Calculated properties

When TiNbO4 [I-4m2] is calculated with DFT-r2SCAN, the cell volume V is 148.4 Å³, the number of formula units Z is 2 and the volume per atom is 12.37 Å³.
We ran DFT-r2SCAN on BaSrCu4 [Immm] and found that its cell volume V is 279.1 Å³ and its number of formula units Z is 2.
We ran DFT-r2SCAN on YW2Si2C [P4/mmm] and found that its cell volume V (Z = 1) is 93.54 Å³ and its volume per atom is 15.59 Å³.
We ran r²SCAN+rVV10 on Nowotny–Juza LiZnP and found that its cell volume V is 184.2 Å³ and its number of formula units Z is 4.
When wurtzite ZnTe [P63mc] is calculated with DFT-PBE, the cell volume V is 117.4 Å³, the number of formula units Z is 2 and the volume per atom is 29.35 Å³.
We ran r²SCAN+rVV10 on La6Sn3O2 [I4/mmm] and found that its cell volume V is 635.1 Å³ and its number of atoms in the cell is 22.
When LaRh2Si2 [I4/mmm] is calculated with DFT-PBE, the cell volume V (10 atoms) is 177.1 Å³.
We ran DFT-r2SCAN on K4Ag4BrF15 [Cm] and found that its cell volume V (48 atoms) is 836.2 Å³.
We ran DFT-PBE on δ′-NbN [P63/mmc] and found that its cell volume V is 42.92 Å³, its number of atoms in the cell is 4 and its volume per atom is 10.73 Å³.
When CaMgZn2Se4 [Pm] is calculated with DFT-HSE06, the cell volume V is 212.1 Å³ and the number of atoms in the cell is 8.
When AlS [R-3m] is calculated with DFT (LDA), the cell volume V (hexagonal axes) is 250.9 Å³, the number of atoms in the cell is 12 and the volume per atom is 20.91 Å³.
We ran DFT-PBE on Hf3TiO8 [Cmmm] and found that its cell volume V is 253.5 Å³ and its number of formula units Z is 2.